Computed values

Ba4 Cu3 (C2/m, #12); DFT-r2SCAN; volume of the unit cell (Z = 2): 533.6 Å³
Pt (Im-3, #204); DFT-r2SCAN; volume of the unit cell: 410.3 Å³; number of atoms in the cell: 26
Ba2 O6 Re1 Sr1 (R-3, #148); DFT-r2SCAN; volume of the unit cell (hexagonal axes, 30 atoms): 470.7 Å³
As1 In3 P2 (P-4m2, #115); PET-OMat-S (machine-learned potential); volume of the unit cell: 329.8 Å³; number of formula units Z: 2
F3 Hg1 In1 (Pm-3m, #221); PET-MAD-S 1.6 (machine-learned potential); volume of the unit cell: 92.81 Å³; number of formula units Z: 1; volume per atom: 18.56 Å³
Al1 Pd1 Ti1 (P6_3/mmc, #194); DFT-r2SCAN; volume of the unit cell (Z = 2): 91.26 Å³
Au1 In2 (Fm-3m, #225); WC; volume of the unit cell (Z = 4): 281.2 Å³; volume per atom: 23.44 Å³
Ag12 Sb1 Sn3 (Pmm2, #25); DFT-r2SCAN; volume of the unit cell: 303.8 Å³; number of atoms in the cell: 16